At the r2SCAN+rVV10 level, Na3Bi2ScSe6 (C2/m) shows a convex hull distance ΔE_hull of 9 meV atom⁻¹, an E_coh of 3.59 eV/atom, a density ρ of 5.53 g cm⁻³ and a formation energy with SOC of -1.127 eV/atom.
According to r2SCAN+rVV10, (NH4)4HgBr6 (P4/mnc) has a convex hull distance ΔE_hull of 3 meV atom⁻¹, an E_coh of 3.04 eV/atom, a density ρ of 3.50 g cm⁻³ and a formation energy with SOC of -0.589 eV/atom.
According to DFT-r2SCAN, Zr2ON2 (P1) has a convex hull distance ΔE_hull of 0.0 meV atom⁻¹, an E_coh of 7.16 eV/atom and a density ρ of 5.76 g cm⁻³.
At the DFT-r2SCAN level, YMg2MnH8 (P-3m1) shows a convex hull distance ΔE_hull of 17 meV atom⁻¹, an E_coh of 2.85 eV/atom and a density ρ of 3.28 g cm⁻³.
At the r2SCAN+rVV10 level, ReO3Cl (P21/c) shows a convex hull distance ΔE_hull of 0.0 meV atom⁻¹, an E_coh of 5.03 eV/atom, a density ρ of 5.02 g cm⁻³ and a formation energy with SOC of -1.447 eV/atom.
According to DFT-r2SCAN, Ba3B10O17Br2 (C2/c) has a convex hull distance ΔE_hull of 0.0 meV atom⁻¹, an E_coh of 6.48 eV/atom and a density ρ of 3.69 g cm⁻³.
At the r2SCAN+rVV10 level, RbKMnSe2S (C2/m) shows a convex hull distance ΔE_hull of 117 meV atom⁻¹, an E_coh of 3.33 eV/atom and a density ρ of 3.45 g cm⁻³.
According to DFT-r2SCAN, AgGaO(SeO4) (C2/c) has a convex hull distance ΔE_hull of 62 meV atom⁻¹, an E_coh of 3.78 eV/atom and a density ρ of 5.66 g cm⁻³.
At the r2SCAN+rVV10 level, Cs2CuNbS4 (Fddd) shows a convex hull distance ΔE_hull of 0.0 meV atom⁻¹, an E_coh of 4.39 eV/atom and a density ρ of 3.83 g cm⁻³.
According to r2SCAN+rVV10, RbLiCeCl6 (P-31c) has a convex hull distance ΔE_hull of 29 meV atom⁻¹, an E_coh of 3.90 eV/atom and a density ρ of 2.66 g cm⁻³.
At the r2SCAN+rVV10 level, BaSrAsI (R3m) shows a convex hull distance ΔE_hull of 5 meV atom⁻¹, an E_coh of 3.90 eV/atom, a density ρ of 4.63 g cm⁻³ and a formation energy with SOC of -1.720 eV/atom.
At the r2SCAN+U level, SrEuVO2Br2 (I4mm) shows a convex hull distance ΔE_hull of 102 meV atom⁻¹ and a density ρ of 5.75 g cm⁻³.
According to r2SCAN+rVV10, Fr3NpCl6 (C2/m) has a convex hull distance ΔE_hull of 20 meV atom⁻¹, a density ρ of 4.70 g cm⁻³ and a formation energy with SOC of -2.338 eV/atom.
According to r2SCAN+rVV10, Ba6PN2I3 (C2/m) has a convex hull distance ΔE_hull of 17 meV atom⁻¹, an E_coh of 4.00 eV/atom, a density ρ of 5.16 g cm⁻³ and a formation energy with SOC of -1.422 eV/atom.
According to DFT-r2SCAN, Pm2P3N7 (C2/c) (remark: 4f levels left out) has a convex hull distance ΔE_hull of 0.0 meV atom⁻¹ and a density ρ of 5.60 g cm⁻³.
At the DFT-r2SCAN level, ZnAl2S4 (Fd-3m) shows a convex hull distance ΔE_hull of 0.0 meV atom⁻¹, an E_coh of 4.13 eV/atom and a density ρ of 3.27 g cm⁻³. When ZnAl2S4 (Fd-3m) is measured, the density is 3.306 g/cm³ (spinel, calculated from lattice parameter).
At the r2SCAN+rVV10 level, NH4B3H8 (Cmcm) shows a convex hull distance ΔE_hull of 58 meV atom⁻¹, an E_coh of 3.40 eV/atom and a density ρ of 0.84 g cm⁻³.
At the DFT-r2SCAN level, CuGeO3 (P21/c) shows a convex hull distance ΔE_hull of 80 meV atom⁻¹, an E_coh of 4.58 eV/atom and a density ρ of 5.99 g cm⁻³. Experiment gives CuGeO3 (Pmma) a density of 5.11 g/cm³.
According to r2SCAN+U, Ni2Mn3Sb(PO4)6 (P1) has a convex hull distance ΔE_hull of 55 meV atom⁻¹, a density ρ of 3.73 g cm⁻³ and a formation energy with SOC of -2.153 eV/atom.
At the r2SCAN+rVV10 level, KNaSe (Pnma) shows a convex hull distance ΔE_hull of 0.0 meV atom⁻¹, an E_coh of 2.90 eV/atom and a density ρ of 2.85 g cm⁻³.
According to DFT-r2SCAN, AlSiAs3 (Pnma) has a convex hull distance ΔE_hull of 74 meV atom⁻¹, an E_coh of 3.62 eV/atom and a density ρ of 4.56 g cm⁻³.
At the r2SCAN+U level, Mg14NiMnO16 (P4/mmm) shows a convex hull distance ΔE_hull of 9 meV atom⁻¹ and a density ρ of 3.92 g cm⁻³.
According to r2SCAN+U, Li2TlMnCl8 (P-1) has a convex hull distance ΔE_hull of 35 meV atom⁻¹, a density ρ of 3.27 g cm⁻³ and a formation energy with SOC of -1.353 eV/atom.
At the r2SCAN+rVV10 level, K3HPo (Pm-3m) shows a convex hull distance ΔE_hull of 0.0 meV atom⁻¹, an E_coh of 2.32 eV/atom, a density ρ of 3.50 g cm⁻³ and a formation energy with SOC of -0.766 eV/atom.